DFT results

Sr7CaPt2O12 [R32]
functional: r2SCAN
remark: signs depend on the cell's orientation
piezoelectric coefficient e11: 0.03 C/m²
piezoelectric coefficient e14: 0.01 C/m²

stannite Cu2ZnSiS4 [I-42m]
functional: r2SCAN
remark: signs depend on the cell's orientation
piezoelectric coefficient e14: -0.12 C/m²
piezoelectric coefficient e36: -0.08 C/m²

Sr2InAlO5 [Cmc21]
functional: r2SCAN
remark: signs depend on the cell's orientation
piezoelectric coefficient e15: 0.06 C/m²
piezoelectric coefficient e24: 0.35 C/m²
piezoelectric coefficient e31: -0.07 C/m²
piezoelectric coefficient e32: 0.37 C/m²
piezoelectric coefficient e33: 0.75 C/m²

MgZnS2 [Cm]
functional: r2SCAN
remark: signs depend on the cell's orientation
piezoelectric coefficient e31: -0.23 C/m²
piezoelectric coefficient e32: 0.10 C/m²
piezoelectric coefficient e33: 0.15 C/m²
piezoelectric coefficient e35: -0.05 C/m²